First-principles data

Task: estimate the r2SCAN result for CePmO2Te [I4mm, no. 107].
Answer: effective DOS N_v (T = 300 K) 1.2e+21 cm^-3, splitting between the top valence band and the next same-spin band 1.24 eV and ΔE to VB top of opposite spin 1.32 eV

Task: estimate the r2SCAN+rVV10 result for KNa2AcBi2Se6 [C2/m, no. 12].
Answer: mean atomic volume 29.0 A^3/atom

Task: estimate the r2SCAN+rVV10 with HSE06 band edges result for the GaP(110) [F-43m]/BN(0001) [P63/mmc] interface.
Answer: valence band discontinuity ΔE_v (positive if higher in GaP) 1.14 eV and conduction band discontinuity ΔE_c (positive if higher in GaP) -2.17 eV

Q: What does r2SCAN with HSE06 band edges give for N_O in thortveitite-type scandium pyrosilicate (Wyckoff position 4i (0.39, 0, 0.72), at the chemical potential limit that most favours the defect) (remark: further charges may be stable)?
A: The defect formation energy at mid-gap is 2.05 eV.

Q: What does r2SCAN+rVV10 give for Pm-3m PrMg(110) on I41/amd HfSiO4(101) (remark: this method failed a lab check: work of separation)?
A: The separation work is 1.59 J/m^2.

Q: What does r2SCAN give for Cl_i in amorphous Sr–Ti–O (20 at.% Sr, 20 at.% Ti and 60 at.% O) (averaged over sites, E_F = E_VBM, relative to Cl2 molecules) (remark: the same calculation in HSE06 failed its lab check; a learned potential made the glass)?
A: The formation energy in charge state +1 is -0.40 eV, the formation energy in charge state 0 is 0.54 eV and the formation energy in charge state -1 is 1.06 eV.

Task: estimate the r2SCAN result for MnFeCo4Ga2 [R-3m, no. 166].
Answer: stiffness coefficient c11 362 GPa, stiffness coefficient c12 122 GPa, stiffness coefficient c13 83.6 GPa, stiffness coefficient c33 392 GPa, stiffness coefficient c44 83.4 GPa and stiffness coefficient c14 -48.0 GPa

Q: What does r2SCAN give for SrInN [P4/nmm, no. 129]?
A: The bulk modulus is 64 GPa.

Q: What does MS1 give for Hf3Si [Pm-3n, no. 223]?
A: The D(E) averaged from about 0.4 eV below to about 0.4 eV above E_F is 1.036 states/eV per atom.

Task: estimate the r2SCAN result for LaMgRhSn2 [P4/nmm, no. 129].
Answer: (ρλ)_max (worst transport axis) 50.9 ×10⁻¹⁶ Ω m²

Q: What does r2SCAN give for La8Au2Al [Imm2, no. 44]?
A: The bare conduction-electron plasma energy E_p is 1.82 eV, the lowest of the three principal unscreened plasma energies is 1.72 eV, the lowest plasmon frequency is 11.02 eV, the plasmonic figure of merit −ε′/ε″ at 633 nm is 0.53, the solar absorptance of an opaque sample is 34 % and the daylight transmittance of a 10 nm film is 22 %.

Q: What does HSE06 give for a neutral Fe vacancy in ScFe4Ga [F-43m] (24-atom cell)?
A: The D(E) averaged from about 0.4 eV below to about 0.4 eV above E_F is 0.397 states/eV per atom, the DOS spin polarization near E_F is -23.96 %, the net spin magnetic moment per cell is 40.13 μB and the maximum spin magnetic moment on a single atom is 3.111 μB.

Q: What does r2SCAN give for Zr2Mn3Be14 [R-3m, no. 166]?
A: The maximum local magnetic moment is 2.63 μB, the J_s is 0.00 T, the Fermi-level spin polarization magnitude is 0.00 % and the ferromagnetic stabilization energy relative to the lowest competing magnetic order is -161 meV per magnetic atom.

Task: estimate the Boltzmann equation in the hybrid HSE06 result for CuPtF6 [P-1, no. 2] (temperature: 300) (remark: without scattering by spins).
Answer: κ_l,avg (HSE06, T = 300 K) 2.6 W/(m K), lowest directional lattice thermal conductivity at 300 K from the Boltzmann transport equation with HSE06 1.71 W/(m K) and ratio of maximum to minimum directional lattice thermal conductivity at 300 K from the Boltzmann transport equation with HSE06 1.99

Q: What does r2SCAN give for Tb3Ir2Ge3 [Cmcm, no. 63]?
A: The bare conduction-electron plasma energy E_p is 3.01 eV, the lowest of the three principal unscreened plasma energies is 2.36 eV, the lowest plasmon frequency is 16.17 eV, the solar absorptance of an opaque sample is 50 %, the daylight transmittance of a 10 nm film is 34 % and the bandwidth of hyperbolic dispersion is 0.00 eV.

Task: estimate the r2SCAN with HSE06's shift result for amorphous In0.43Zn0.28Ga0.2Hf0.09O1.405 (remark: a learned potential made the glass).
Answer: n(633 nm) 2.050

Task: estimate the r2SCAN with spin–orbit coupling result for Ag3SbSe2S2 [C2] (remark: The undoped crystal's own electrons and holes change the coefficient by 10 μV/K or more up to 10¹⁸ per cm³ at 600 K and up to 10¹⁹ at 900 K, and the second set's often at heavier doping and lower temperature too. Those values, of which some even have their sign reversed, hang on the gap, and on giving electrons and holes the same relaxation time. r2SCAN usually makes a gap too narrow. HSE06 gives these bands a gap of 1.07 eV).
Answer: undoped conductivity-to-relaxation-time ratio in the third most conductive principal direction at 300 K 1.3e-05 ×10¹⁸ per Ω m s, undoped conductivity-to-relaxation-time ratio in the third most conductive principal direction at 600 K 0.010 ×10¹⁸ per Ω m s and undoped conductivity-to-relaxation-time ratio in the third most conductive principal direction at 900 K 0.13 ×10¹⁸ per Ω m s

Task: estimate the PBEsol result for Ca2BeSbBi [Cmc21, no. 36] (remark: without LO-TO splitting).
Answer: ω_max(Γ) 373 cm-1

Task: estimate the r2SCAN result for YHf3F15 [P-1].
Answer: Bader partial charge averaged over Y sites 2.46 e, Bader partial charge averaged over Hf sites 2.96 e and Bader partial charge averaged over F sites -0.76 e

Task: estimate the r2SCAN with HSE06 band edges result for B vacancy in Sr6ScAl(BO3)6 [R-3].
Answer: E(2-/-) - E_VBM 3.28 eV, E_CBM - E(2-/-) 3.61 eV, E(3-/2-) - E_VBM 3.28 eV and E_CBM - E(3-/2-) 3.61 eV

Task: estimate the r2SCAN result for a random solid solution of Cd0.25Zn0.75GeP2 [I-42d, no. 122].
Answer: average Cd–P nearest-neighbor distance 2.51 Å and average Zn–P nearest-neighbor distance 2.38 Å

Task: estimate the r2SCAN with spin–orbit coupling result for Ag2CdSnSe4 [I-42m] (remark: The undoped crystal's own electrons and holes change the coefficient by 10 μV/K or more up to 10¹⁸ per cm³ at 300 K, up to 10¹⁹ at 600 K and up to 10²⁰ at 900 K, and the second set's often at heavier doping and lower temperature too. Those values, of which some even have their sign reversed, hang on the gap, and on giving electrons and holes the same relaxation time. r2SCAN usually makes a gap too narrow. HSE06 gives these bands a gap of 0.65 eV).
Answer: intrinsic Seebeck coefficient along the a axis at 300 K -195 μV/K, intrinsic Seebeck coefficient along the a axis at 600 K -106 μV/K, intrinsic Seebeck coefficient along the a axis at 900 K -76 μV/K, undoped c-axis Seebeck coefficient at 300 K -193 μV/K, undoped c-axis Seebeck coefficient at 600 K -113 μV/K and undoped c-axis Seebeck coefficient at 900 K -92 μV/K

Q: What does r2SCAN give for V2CoRh3 [Cmmm, no. 65]?
A: The Curie temperature (Tc) is 522 K, the magnetic ordering temperature in the mean-field approximation is 703 K, the Weiss temperature is -655 K and the magnon bandwidth is 485 meV.

Task: estimate the r2SCAN result for Ti2Pd2InGa [P-6m2, no. 187].
Answer: stiffness coefficient c11 252 GPa, stiffness coefficient c12 130 GPa, stiffness coefficient c13 80.8 GPa, stiffness coefficient c33 185 GPa and stiffness coefficient c44 33.1 GPa

Task: estimate the r2SCAN with spin–orbit coupling result for valence-band holes in LaAsO3 [P21/m, no. 11].
Answer: S at carrier concentration 1e+18 cm⁻³ and T = 600 K 702 μV/K, S at carrier concentration 1e+19 cm⁻³ and T = 600 K 504 μV/K, S at carrier concentration 1e+20 cm⁻³ and T = 600 K 309 μV/K and S at carrier concentration 1e+21 cm⁻³ and T = 600 K 139 μV/K

Task: estimate the r2SCAN result for Mg3Ni2Si4 [C2/m].
Answer: interband part of Im ε(ω) at a photon energy of 3 eV 19 and interband part of Im ε(ω) at a photon energy of 5 eV 8.0

Q: What does r2SCAN give for Sc4Ir2CuZn [R-3m, no. 166]?
A: The formation energy from the elements is -0.76 eV per atom.

Q: What does r2SCAN give for migration of the Cu interstitial in monoclinic zirconium(IV) oxide (charge state +1) (remark: this method missed its lab check)?
A: The migration barrier in the (1 0 0) plane is 1.72 eV.

Task: estimate the OFR2 result for AuPdNiGa [Pmmm, no. 47].
Answer: D(E) averaged from about 0.2 eV below to about 0.2 eV above E_F 0.363 states/eV per atom and mean Fermi velocity ⟨v_F⟩ 2.451 10⁵ m/s

Q: What does HSE06 give for La3Al2VO9 [C2/m]?
A: The calculated E_g^dir is 2.75 eV.

Task: estimate the r2SCAN result for YCu2 [Imma, no. 74].
Answer: root-mean-square displacement of Y along one axis at 0 K 0.043 Å and root-mean-square displacement of Cu along one axis at 0 K 0.048 Å

Q: What does r2SCAN+rVV10 with HSE06 band edges give for Pm-3m CsAu(110) on I-42d CuInSe2(110)?
A: The valence band discontinuity ΔE_v (positive if higher in CsAu) is -0.00811 eV and the conduction band discontinuity ΔE_c (positive if higher in CsAu) is 0.320 eV.